Simulation summary

| Crystal | Space group | Case | Functional | Remark | Result | measured |
|---|---|---|---|---|---|---|
| VRu2Si | Fm-3m | at 2.5 GPa | DFT-PBEsol | not the ground state | net magnetic moment μ 0.21 μB/atom | - |
| Pm-3m LuPd(100) on Pbcn V2C(111) | - | - | r²SCAN+rVV10 | - | separation work 3.48 J/m^2; shortest interatomic distance across the interface 2.34 angstrom; junction contact potential 0.11 eV | - |
| HgZnTe2 | Pmc21 | (100) surface, ending in ZnTe over HgTe, from the bulk band edges | DFT-HSE06 | - | surface electron affinity (EA) 4.33 eV | - |
| monoclinic copper divanadate (Cu2V2O7) | C2/c | - | r²SCAN+U | - | ΔE_hull 64 meV atom⁻¹; theoretical density 4.28 g/cm^3 | density 3.869 g/cm³ (β (ziesite), calculated from X-ray cell) |
| monoclinic praseodymium diphosphide (PrP2) | P2_1/c | - | DFT-r2SCAN | - | formation energy per atom -1.20 eV atom⁻¹ | - |
| SmAg2In | Fm-3m | - | DFT-r2SCAN | - | elastic tensor component C11 103 GPa; elastic tensor component C12 72.6 GPa; elastic tensor component C44 38.9 GPa | - |
| P63/mmc TaS2(0001) on Fm-3m Cu(111), fit 2 | - | - | r²SCAN+rVV10 | - | separation work 1.63 J/m^2; shortest interatomic distance across the interface 2.22 angstrom; junction contact potential 1.16 eV | - |
| β-trisilicon tetranitride | P6_3/m | substitutional Zn impurity at the Si site (Zn_Si) | r²SCAN with HSE06 band edges | further charges may be stable | trap level E_t − E_v (-1/0) 1.03 eV; trap depth E_c − E_t (-1/0) 4.74 eV; trap level E_t − E_v (-2/-1) 1.73 eV; trap depth E_c − E_t (-2/-1) 4.04 eV | - |
| rhombohedral Sr6PN2 | R-3 | - | r²SCAN+rVV10 | - | mean Bader charge on strontium atoms 1.22 e; mean Bader charge on phosphorus atoms -2.29 e; mean Bader charge on nitrogen atoms -2.05 e | - |
| triclinic C16H14N4O4 | P-1 | - | r²SCAN+rVV10 shifted to the HSE06 gap | - | theoretical absorption onset relative to the band gap 0.04 eV; optical absorption edge at 10 μm⁻¹ (direct transitions only) 2.19 eV; absorption coefficient at 589 nm from direct transitions 0.00 per μm; theoretical maximum power conversion efficiency of a 0.5 μm thick solar cell from direct absorption 14.2 % | - |
| WMoO6 | P-6 | - | r²SCAN+rVV10 | - | modulus of elasticity in shear 32 GPa; E 78 GPa | - |
| orthorhombic ScRuIn | Cmcm | - | DFT-r2SCAN | - | L* value 78; color coordinate a* -3; yellowness (b*) 1; chroma C* 3 | - |
| monoclinic C6H4Cl2CuN2 | P2_1/c | - | r²SCAN+rVV10 | - | electron effective mass in a direction tilted 3 degrees from the c axis 3.7 m_0; electron effective mass m* along a direction tilted 3° from the reciprocal axis a* 8.4 m_0 | - |
| monoclinic ordered ZnS0.5Se0.5 | Cm | - | HSE06@PBE | - | theoretical band gap 2.72 eV | - |
| orthorhombic Cu2MgSiSe2S2 | Fmm2 | - | r²SCAN + spin-orbit coupling | - | valence-band spin splitting Δ_v 3 meV; valence-band spin-splitting coefficient α 0.10 eV Å; SOC-induced conduction-band spin splitting 0.00 meV; conduction-band spin-splitting coefficient α 0.11 eV Å | - |
| monoclinic MgFe3(P2O7)2 | P2_1/c | - | r²SCAN+U | - | ΔE_hull 48 meV atom⁻¹; theoretical density 3.74 g/cm^3 | - |